Computed values

In2S3 [R-3m] / PET-OMat-S+D3(BJ) (machine-learned potential) / unit-cell volume (hexagonal axes, 15 atoms) 331.7 Å³ / volume per atom 22.11 Å³
tetragonal PbPtN [P4₂/mmc] / r²SCAN-L / unit-cell volume (Z = 2) 117.0 Å³ / volume per atom 19.49 Å³
Mn2GeO5 [P-1] / r²SCAN+U+rVV10 / unit-cell volume 161.3 Å³ / number of formula units Z 2 / volume per atom 10.08 Å³
trigonal GaThSbO₆ [P312] / BEEF-vdW / unit-cell volume (Z = 1) 121.0 Å³
cubic ordered Mg₀.₇₅Hg₀.₂₅Te [P4̄3m] / hybrid DFT (HSE06) / unit-cell volume 273.1 Å³ / number of atoms in the cell 8
monoclinic SiO₂ (silicon dioxide) [C2] / Tersoff (force field) / unit-cell volume (Z = 8) 447.5 Å³
tetragonal La₅Tl₃ [I4/mcm] / DFT (r2SCAN) / unit-cell volume (Z = 4) 1063 Å³
tetragonal TiZr₂O₆ [I4/mmm] / SevenNet-0 (machine-learned potential) / unit-cell volume (Z = 2) 193.3 Å³